DFT results

| formula | space group | functional | result |
|---|---|---|---|
| Ca2In2N4Sr | P21/m | DFT (r2SCAN) | D_calc 4.91 g cm⁻³; energy relative to competing phases 67 meV/atom; atomization energy per atom 3.98 eV per atom; D(EF) 0.03 per eV per atom |
| La6RuZn5 | Immm | DFT (r2SCAN) | bare plasma frequency ωpl 3.01 eV; √⟨v_F²⟩ 3.50 ×10⁵ m/s; product of electrical resistivity ρ and carrier mean free path λ 20.3 ×10⁻¹⁶ Ω m²; lowest Drude plasma frequency 2.81 eV; Drude plasma energy (maximum over directions) 3.33 eV; ρλ along the most favorable axis 16.7 ×10⁻¹⁶ Ω m² |